With TM, we obtain for Zr3Pd (space group Pm-3n, cubic) a density of states within about 0.2 eV of the Fermi level of 1.229 states/eV per atom. Calculations on half-Heusler DyPdBi with PBEsol (remark: not the ground state) yield a density of states within about 0.2 eV of the Fermi level of 2.867 states/eV per atom, a mean Fermi velocity of 0.530 10⁵ m/s, a spin polarisation near the Fermi level of -93.50 % and a largest spin moment on one atom of 4.748 μB. With r²SCAN+D3(BJ)-ATM, we obtain for In4C3 (space group R-3m, rhombohedral) a density of states within about 0.2 eV of the Fermi level of 0.024 states/eV per atom. With HSE06, we obtain for CaLa2P (space group R-3m, rhombohedral) a density of states within about 0.2 eV of the Fermi level of 1.163 states/eV per atom and a mean Fermi velocity of 2.185 10⁵ m/s. With PBEsol+SOC, we obtain for Ti2NbVSi4 (space group Pmmm, orthorhombic) ((010) in-plane biaxial strain of -4.5%) a density of states within about 0.2 eV of the Fermi level of 0.452 states/eV per atom. Calculations on TiTaNb2Mo4 (space group R-3m, rhombohedral) with rVV10 yield a density of states within about 0.2 eV of the Fermi level of 0.957 states/eV per atom. Calculations on MnNi3Zn2(10-10) surface (space group P-3m1, trigonal) (film 7.0 angstroms in thickness) with PBEsol yield a density of states within about 0.2 eV of the Fermi level of 0.578 states/eV per atom, a spin polarisation near the Fermi level of -15.90 % and a largest spin moment on one atom of 3.730 μB. Calculations on Mg2Sc6O (space group Fm-3m, cubic) ((110) in-plane biaxial strain of -3%) with rev-vdW-DF2 yield a density of states within about 0.2 eV of the Fermi level of 1.072 states/eV per atom. Calculations on a sheet of HfV2SnS8 (space group Pm) (1 layer) with r²SCAN+D3(BJ) yield a density of states within about 0.2 eV of the Fermi level of 0.310 states/eV per atom, a spin polarisation near the Fermi level of 90.83 % and a largest spin moment on one atom of 1.216 μB. Calculations on InSn (space group P63/mmc, hexagonal) with PBEsol yield a density of states within about 0.2 eV of the Fermi level of 0.507 states/eV per atom. Calculations on Ni4BPb (space group P4/mmm, tetragonal) with optB88-vdW yield a density of states within about 0.2 eV of the Fermi level of 0.660 states/eV per atom. Calculations on SrIrNiSb2 (space group P4/nmm, tetragonal) with HSE06 yield a density of states within about 0.2 eV of the Fermi level of 0.366 states/eV per atom. With rVV10, we obtain for CO2 (space group Fm-3m, cubic) a density of states within about 0.2 eV of the Fermi level of 0.838 states/eV per atom, a mean Fermi velocity of 3.525 10⁵ m/s and an energy relative to the P42/mnm structure of 3541 meV/atom. With WC, we obtain for NiAs-type IrSn a density of states within about 0.2 eV of the Fermi level of 0.394 states/eV per atom and a mean Fermi velocity of 7.931 10⁵ m/s. Calculations on Rh2NiAl3 (space group P4/mmm, tetragonal) with HSE06 yield a density of states within about 0.2 eV of the Fermi level of 0.255 states/eV per atom. Calculations on Ta4Pd5Pt (space group Cmmm, orthorhombic) with LDA yield a density of states within about 0.2 eV of the Fermi level of 0.668 states/eV per atom. With HSE06, we obtain for Rh4Fe (space group I4/m, tetragonal) (remark: not the ground state) a density of states within about 0.2 eV of the Fermi level of 0.654 states/eV per atom, a spin polarisation near the Fermi level of 12.21 % and a largest spin moment on one atom of 3.719 μB. Calculations on ZrNbIn (space group I4mm, tetragonal) with PBEsol yield a density of states within about 0.2 eV of the Fermi level of 1.212 states/eV per atom, a mean Fermi velocity of 2.397 10⁵ m/s, a Drude plasma energy (mean over directions) of 3.392 eV, a Drude plasma energy (in the basal plane) of 3.114 eV, a Drude plasma energy (along c) of 3.890 eV and a resistivity times mean free path, ρλ (mean over directions) of 11.76 10⁻¹⁶ Ω m². Calculations on the (100) surface of BaIrCu (space group C2/m) (15.9 Å film) with r²SCAN+SOC yield a density of states within about 0.2 eV of the Fermi level of 0.421 states/eV per atom. Calculations on L12 Ni3Sn (+1.2% uniaxial strain parallel to [001]) with PBEsol (remark: doubtful: the average over energy may be far from the value at the Fermi level itself, and can even change the other way) yield a density of states within about 0.2 eV of the Fermi level of 0.701 states/eV per atom. Calculations on V2CrSi6 (space group C222) (+2% biaxial strain in the (100) plane) with r2SCAN yield a density of states within about 0.2 eV of the Fermi level of 0.578 states/eV per atom and a mean in-plane stress, positive in tension of 9.007 GPa. Calculations on Y2GaSi2 (space group Immm, orthorhombic) with r2SCAN yield a density of states within about 0.2 eV of the Fermi level of 0.443 states/eV per atom. Calculations on Sc2FeCo3 (space group R-3m, rhombohedral) with PBEsol yield a density of states within about 0.2 eV of the Fermi level of 1.182 states/eV per atom, a spin polarisation near the Fermi level of -21.23 %, a shear modulus (Hill average) of 60.92 GPa, a Young's modulus (Hill average) of 154.9 GPa, an elastic constant C11 of 205.3 GPa and an elastic constant C12 of 75.75 GPa. Calculations on LaAu4Al3 (space group P4/mmm, tetragonal) with LDA yield a density of states within about 0.2 eV of the Fermi level of 0.544 states/eV per atom.